Calculated properties

Formula & Space group & Theory & Result \\
\hline
In & Im-3m & SevenNet-0 (machine-learned potential) & cell volume V (2 atoms) 55.68 Å³ \\
Ba$_{2}$Zn$_{2}$SiGe & P$\bar{6}$m2 & DFT-LDA & unit cell volume (6 atoms) 152.8 Å³; volume per atom 25.46 Å³ \\
ZrOSe & Pnma & r2SCAN+rVV10 & cell volume 218.9 Å³; number of formula units Z 4 \\
Rb6Na2Au4Bi3Sb & Cm & HSE06 hybrid DFT & cell volume V (32 atoms) 1177 Å³ \\
HfBe$_{2}$C$_{2}$ & P$\bar{3}$m1 & HSE06 hybrid DFT & cell volume (Z = 1) 45.70 Å³ \\
CsTlHg$_{2}$F$_{8}$ & P2/m & r2SCAN meta-GGA & unit cell volume (Z = 1) 219.2 Å³ \\
Hf$_{2}$Ge & I4/mcm & GGA-PBEsol & volume of the conventional unit cell 225.4 Å³; number of formula units Z 4; volume per atom 18.78 Å³ \\
Mg$_{2}$Ga$_{3}$AlO$_{8}$ & R3m & PET-OMAD-S (machine-learned potential) & unit cell volume (hexagonal axes) 426.2 Å³; number of atoms in the cell 42 \\
Ir$_{2}$P$_{2}$TeS & P2$_{1}$ & r2SCAN meta-GGA & unit-cell volume 204.1 Å³; number of atoms in the cell 12 \\
CmSBr & Pmmn & r2SCAN+rVV10 & conventional cell volume (6 atoms) 180.8 Å³; volume per atom 30.14 Å³ \\
Co$_{2}$Si & P6$_{3}$/mmc & GFN1-xTB (tight binding) & unit cell volume (6 atoms) 65.43 Å³ \\
SbTeI & C2/m & SCAN & cell volume (12 atoms) 443.5 Å³ \\
Fe$_{4}$Pt$_{5}$ & I4/mmm & EAM (force field) & unit cell volume 234.5 Å³; number of formula units Z 2; volume per atom 13.03 Å³ \\
RhSi & P2$_{1}$/c & AM05 & unit cell volume 102.6 Å³; number of formula units Z 4; volume per atom 12.83 Å³ \\
AlGaO2 & Cc & GGA-PBEsol & volume of the conventional unit cell 241.3 Å³; number of formula units Z 4 \\
Ag$_{6}$CuPt$_{7}$ & Amm2 & GGA-PBEsol & volume of the unit cell (28 atoms) 430.1 Å³ \\
Hf$_{2}$Ni$_{2}$AlSb & I$\bar{4}$2d & r2SCAN meta-GGA & volume of the conventional unit cell (24 atoms) 428.6 Å³; volume per atom 17.86 Å³ \\
Zr3Ti3Ge2Sb & P-62m & HSE06 hybrid DFT & volume of the conventional unit cell 168.7 Å³; number of formula units Z 1 \\
CdS & P6$_{3}$mc & GGA-PBE & volume of the unit cell (Z = 4) 207.1 Å³; volume per atom 25.89 Å³ \\
cubic Laves phase LaAl$_{2}$ & Fd$\bar{3}$m & vdW-DF-cx & unit cell volume 526.8 Å³; number of atoms in the cell 24 \\
CuCrSe2 & R3m & HSE06 hybrid DFT & unit-cell volume (hexagonal axes) 231.6 Å³; number of atoms in the cell 12 \\
ZrNbO$_{4}$ & P4/mmm & PET-OMat-S (machine-learned potential) & cell volume 65.70 Å³; number of formula units Z 1 \\
HfRuSn & F$\bar{4}$3m & HISS+SOC & unit cell volume (12 atoms) 248.2 Å³; volume per atom 20.68 Å³ \\
Cu$_{3}$As & Pmmn & r2SCAN meta-GGA & volume of the conventional unit cell 102.6 Å³; number of atoms in the cell 8; volume per atom 12.83 Å³ \\
Nb2WTe6 & C2/m & rev-vdW-DF2 & volume of the unit cell 476.0 Å³; number of formula units Z 2; volume per atom 26.44 Å³ \\
Tl$_{3}$InO$_{6}$ & Ia$\bar{3}$ & HSE06 hybrid DFT & unit cell volume 1138 Å³; number of atoms in the cell 80 \\
CsCuCl$_{2}$ & P4/nmm & r2SCAN meta-GGA & cell volume V 221.0 Å³; number of formula units Z 2 \\
Co$_{2}$PtNi$_{3}$ & P3m1 & EAM (force field) & volume of the conventional unit cell 69.81 Å³; number of atoms in the cell 6 \\
L12 Pt$_{3}$Ni & - & PET-OMat-S (machine-learned potential) & volume of the unit cell 58.08 Å³; number of atoms in the cell 4 \\
AuCuGa$_{2}$O$_{4}$ & P$\bar{6}$m2 & r2SCAN meta-GGA & unit cell volume 91.70 Å³; number of formula units Z 1; volume per atom 11.46 Å³ \\
half-Heusler TiPtSn & F$\bar{4}$3m & r2SCAN+rVV10 & volume of the unit cell (Z = 4) 234.7 Å³ \\
Cu$_{2}$CdI$_{4}$ & P$\bar{4}$2m & r2SCAN+rVV10 & volume of the conventional unit cell (7 atoms) 226.0 Å³ \\